## SnGe3Se3Te (#38)
r²SCAN0 results
calculated electronic band gap: 1.1 eV

## V2Ni6Ir (#12), 193Ir Mössbauer spectrum
r2SCAN results
iridium isomer shift referenced to metallic iridium: 1.58 mm/s

## Na4Pu3AsS8 (#166)
r²SCAN shifted to the HSE06 gap results
calculated absorption onset energy minus bandgap: 0.19 eV
threshold energy for direct absorption of 10 per micrometer: 2.88 eV
absorption coefficient at 589 nm from direct transitions: 0.00 per μm
theoretical maximum power conversion efficiency of a 0.5 μm thick solar cell from direct absorption: 15.2 %

## Rh4PdPt5 (#123)
r2SCAN results
remark: metallic, and in good metals electrons carry most of the heat
ratio of bulk modulus to shear modulus: 2.34
longitudinal sound velocity v_L: 4.77 km/s
transverse speed of sound: 2.49 km/s
average elastic wave velocity v_m: 2.78 km/s
Θ_D: 338 K
minimum lattice contribution to the thermal conductivity: 0.90 W/(m·K)

## EuAl2O(BO3)2 (#155)
r2SCAN results
avg. Bader vol. (Eu): 18.6 Å^3
avg. Bader vol. (Al): 3.6 Å^3
avg. Bader vol. (B): 1.6 Å^3
avg. Bader vol. (O): 18.0 Å^3

## Pt3PdSe8 (#166)
LDA results
remark: doubtful: it includes the strain energy of another functional's geometry
formation energy per atom: -0.3 eV per atom

## RbLiPbO2 (#12)
HSE06 results
calculated smallest direct gap: 3.59 eV
calculated band gap in the presence of spin-orbit coupling: 3.34 eV
calculated smallest direct gap including spin–orbit coupling (SOC): 3.56 eV

## Nd10S19 (P42/n), self-trapped hole
r2SCAN results
self-trapping energy: 0.13 eV
trap level above the valence band edge: 0.59 eV
energy cost of the lattice distortion: 0.46 eV

## amorphous Si3N4, Se on N's site, mean over sites
r2SCAN results
remark: the same calculation in HSE06 failed its lab check in oxides; a learned potential made the glass
(2+/+) level relative to the valence band maximum: -0.31 eV
(+/0) level relative to the valence band maximum: 1.68 eV
(0/-) level relative to the valence band maximum: 1.85 eV
(+/-) level relative to the valence band maximum: 1.76 eV

## Ti2InC (#194), (10-10) slab
r2SCAN results
E_surf: 1.9 J m-2

## Sr3B2Se6 (#15), at 300 K
r²SCAN+rVV10 results
κ_L: 1.2 W/(m·K)
lattice thermal conductivity without isotope scattering: 1.2 W/(m·K)
κ_lat (grain size 100 nm): 0.97 W/(m·K)
thermal diffusivity due to phonons: 0.85 mm²/s
constant-volume heat capacity: 1.41 MJ/(m³ K)
heat-capacity-weighted mean anharmonic linewidth relative to frequency (%): 2.4

## double perovskite Ca3TeO6, electrons
r²SCAN + SOC results
(S²σ/τ)_max at room temperature: 5.0 ×10¹⁰ W/(m K² s)
(S²σ/τ)_max at T = 600 K: 19 ×10¹⁰ W/(m K² s)
(S²σ/τ)_max at T = 900 K: 32 ×10¹⁰ W/(m K² s)

## W3NiB3 (#63), (130) slab
RPBE results
remark: on (130), O next to W, H to Ni and W
dissociative adsorption barrier of gas-phase H2O (RPBE): 0.21 eV
dissociation barrier of adsorbed H2O (RPBE): 0.68 eV
transition-state energy E_TS for dissociative adsorption of H2O with the RPBE functional: 0.214 eV
final-state energy E_FS for H2O dissociation (adjacent fragments, RPBE): -0.82 eV

## Bi3AsTe3 (#11), (101) slab, terminated by Bi over AsTe3, from the bulk band edges
r²SCAN+rVV10 results
valence band maximum below the vacuum level: 4.7 eV

## NaTlO2 (#166)
r2SCAN results
mean atoms-in-molecules (AIM) charge on Na: 0.87 e
mean atoms-in-molecules (AIM) charge on Tl: 1.51 e
mean atoms-in-molecules (AIM) charge on O: -1.19 e

## YSc2MgCu4 (R-3m)
r2SCAN results
ħω_p (intraband, unscreened): 3.76 eV
smallest principal value of unscreened ħω_p: 3.64 eV
lowest plasmon energy: 12.80 eV
localized surface plasmon resonance quality factor −ε_1/ε_2 at 633 nm: 0.52
total solar absorptance of an opaque surface: 37 %
visible light transmission (VLT) through a 10 nm film: 42 %

## MoCr2B4 (#71)
r2SCAN results
density of electronic states at ε_F: 0.33 per eV per atom

## Tl2TeCl2Br4 (#87)
HSE06 results
lowest Γ-point phonon frequency excluding acoustic modes (imaginary reported as negative): -25.56 cm^-1

## ZnSeO3·H2O (#14), electrons
HSE06 + SOC results
thermopower at 600 K for a doping level of 1e+18 cm⁻³: -796 uV/K
thermopower at 600 K for a doping level of 1e+19 cm⁻³: -597 uV/K
thermopower at 600 K for a doping level of 1e+20 cm⁻³: -399 uV/K
thermopower at 600 K for a doping level of 1e+21 cm⁻³: -203 uV/K

## NbMoB2 (#26)
PBEsol results
Θ_D (elastic): 720.6 K

## BiSeI (#62)
r²SCAN + SOC results
remark: The undoped crystal's own electrons and holes change the coefficient by 10 μV/K or more up to 10¹⁸ per cm³ at 900 K, and the second set's often at heavier doping and lower temperature too. Those values hang on the gap, and on giving electrons and holes the same relaxation time. r2SCAN usually makes a gap too narrow. HSE06 gives these bands a gap of 1.39 eV
intrinsic electrical conductivity in the a direction divided by the relaxation time at 600 K: 0.00015 ×10¹⁸ per Ω m s
intrinsic electrical conductivity in the a direction divided by the relaxation time at 900 K: 0.0073 ×10¹⁸ per Ω m s
ratio of b-axis electrical conductivity to relaxation time at 600 K without doping: 0.00063 ×10¹⁸ per Ω m s
ratio of b-axis electrical conductivity to relaxation time at 900 K without doping: 0.035 ×10¹⁸ per Ω m s
σ_cc/τ at zero doping and T = 600 K: 0.00022 ×10¹⁸ per Ω m s
σ_cc/τ at zero doping and T = 900 K: 0.012 ×10¹⁸ per Ω m s

## Fe3GaSi2 (P6/mmm)
r2SCAN results
bulk modulus K: 150 GPa

## AgZnInTe3 (#8), fluorine at the tellurium position, site 2a at 0.49 0 0.25, in the growth that favours it most
r²SCAN+rVV10 with HSE06 band edges results
formation energy with the Fermi level at midgap: 1.69 eV

## LaAg3Ga (#8)
r2SCAN results
shortest Ag–Ga bond length: 2.53 angstrom
shortest La–Ag bond length: 3.20 angstrom

## Ca2Ir2Ge2B (C2/m)
r2SCAN results
L* (CIELAB colour): 69
color coordinate a*: 2
CIE b*: -2
CIELAB chroma: 3

## KClO3 (I-43m)
r2SCAN results
net magnetic moment μ: 0.0 Bohr magnetons per atom

## PbSnTe2 (#166)
r²SCAN + SOC results
remark: The undoped crystal's own electrons and holes change the coefficient by 10 μV/K or more up to 10¹⁸ per cm³ at 300 K, up to 10¹⁹ at 600 K and up to 10²⁰ at 900 K, and the second set's often at heavier doping and lower temperature too. Those values hang on the gap, and on giving electrons and holes the same relaxation time. r2SCAN usually makes a gap too narrow. HSE06 gives these bands a gap of 0.06 eV
Seebeck tensor component S_aa at room temperature without doping: 14 uV/K
Seebeck tensor component S_aa at 600 K without doping: 32 uV/K
Seebeck tensor component S_aa at 900 K without doping: 35 uV/K
S_c (undoped, 300 K): 14 uV/K
S_c (undoped, 600 K): 38 uV/K
S_c (undoped, 900 K): 42 uV/K

## Ca2YPt9 (#166)
r2SCAN results
ħω_p (intraband, unscreened): 3.69 eV
smallest principal value of unscreened ħω_p: 2.85 eV
localized surface plasmon resonance quality factor −ε_1/ε_2 at 633 nm: 0.42
total solar absorptance of an opaque surface: 35 %
visible light transmission (VLT) through a 10 nm film: 22 %
width of the energy range where the principal components of Re ε differ in sign: 0.00 eV

## CaMg2NBi (P4/mmm)
PBEsol results
bulk modulus K: 70 GPa

## Ni2PdAs (#63)
r2SCAN results
absolute value of the nuclear quadrupole coupling constant of arsenic: 37.8 MHz
maximum arsenic nuclear quadrupole resonance (NQR) frequency: 21.1 MHz

## Ca3SbAs (#59)
r²SCAN+rVV10 results
bulk modulus K: 43 GPa

## CH3GeNO (#62)
HSE06+D3 results
V/N: 13 Å^3/atom